Calculated properties

According to r2SCAN meta-GGA, LaRhIn in P-62m has a λ$_{dip}$ (reflectance) of 700 nm and a dip reflectance of 45 %. According to r2SCAN meta-GGA, Zr(PO4)F in C2/c has an energy above the ground-state hull of 7 meV per atom, an atomization energy per atom of 6.22 eV/atom and a crystallographic density D$_x$ of 3.51 g/cm³. According to HSE06 hybrid DFT, marcasite-type FeSe2 in Pnnm has a theoretical minimum direct band gap of 2.19 eV. According to r2SCAN meta-GGA, Sr$_3$Ga$_3$NbSi$_2$O$_{14}$ (strontium niobium gallium silicate) in P321 (T = 300 K) has an a-axis lattice thermal conductivity of 1.6 W/mK, a lattice thermal conductivity κ$_l$ in the b direction of 1.6 W/mK and a lattice thermal conductivity along the c axis of 2.4 W/mK. At the r2SCAN meta-GGA level, the 121Sb nuclear gamma resonance (NGR) spectrum of gold zinc antimonide (Au$_5$ZnSb) in P4/mmm shows an isomer shift (IS) at the Sb site relative to InSb of -2.55 mm/s, a nuclear quadrupole coupling constant of antimony of -3.20 mm/s, an electric field gradient (EFG) V$_{zz}$ at antimony nuclei of 7.29 ×10²¹ V/m² and a η of the EFG at Sb of 0.00. At the r²SCAN+rVV10 level, Ba3SbP in Cmmm shows a modulus of rigidity (G) of 12.4 GPa, an E-modulus of 32.5 GPa, a transverse contraction ratio of 0.31, a crystallographic density D$_x$ of 4.53 g/cm³, a bulk modulus −V(∂P/∂V) of 29.1 GPa and a universal anisotropy index (5G_V/G$_R$ + K$_V$/K$_R$ − 6) of 0.75. At the r2SCAN meta-GGA level, a hydrogen interstitial paired with a native nitrogen interstitial (H$_{\mathrm{i}}$–N$_{\mathrm{i}}$) in w-aluminium nitride (remark: H_i–N_i(-4) may not be converged) shows an E(2-/4-) - E$_{VBM}$ of 4.79 eV. At the r2SCAN meta-GGA level, lithium thallium sulfide (LiTlS) in P3m1 (remark: without LO-TO splitting) shows a highest phonon wavenumber at q = 0 (without LO–TO splitting) of 373 cm^-1. According to r2SCAN meta-GGA, a beryllium atom occupying a gallium lattice site paired with a gallium antisite on the antimony site (Be$_{\mathrm{Ga}}$–Ga$_{\mathrm{Sb}}$) in zincblende gallium(III) antimonide in F$\bar{4}$3m has a binding energy (positive means attraction) for Be$_{\mathrm{Ga}}^{-}$ + Ga$_{\mathrm{Sb}}^{2-}$ → (Be$_{\mathrm{Ga}}$–Ga$_{\mathrm{Sb}}$)$^{3-}$ of -0.88 eV. At the r²SCAN with HSE06 band edges level, an aluminum antisite on the calcium site (Al$_{\mathrm{Ca}}$) in calcium monoaluminate-II (site 4e, (x, y, z) = (0.0, 0.21, 0.13), μ limit with the lowest defect E$_{form}$) shows a formation energy with the Fermi level at midgap of 1.01 eV. At the r2SCAN meta-GGA level, intermetallic Ti$_4$Ta$_2$Nb$_5$ in P$\bar{1}$ shows a worst-axis resistivity scaling figure of merit ρ$_0$ × λ of 10.1 ×10⁻¹⁶ Ω m² and a spin polarization P of the electric current of 11 %. According to HSE06 hybrid DFT, MgAu$_2$SnSe$_3$Te in Cm has a formation energy of -0.42 eV/atom. At the GGA-PBEsol level, B4N3P in Amm2 (remark: doubtful: the gap is so narrow that the bands may be inverted) shows a m$_e$* of 0.28 mₑ. At the r²SCAN+rVV10 level, Ag4Sb3Te8 in C2/m shows a Fermi-level DOS projected onto Ag 4d orbitals (per eV per Ag atom) of 0.14, a Fermi-level DOS projected onto Sb 5s orbitals (per eV per Sb atom) of 0.083, a Fermi-level DOS projected onto Sb 5p orbitals (per eV per Sb atom) of 0.28, a Fermi-level DOS projected onto Te 5s orbitals (per eV per Te atom) of 0.017 and a Fermi-level DOS projected onto Te 5p orbitals (per eV per Te atom) of 0.50. At the r²SCAN+rVV10 level, YIn2BiSeS3 in Pm shows a V/N of 26.6 Å³/atom. According to r2SCAN meta-GGA, Sc$_4$Y$_4$As$_4$BiSb$_3$ in R3m has a V/N of 25.2 Å³/atom.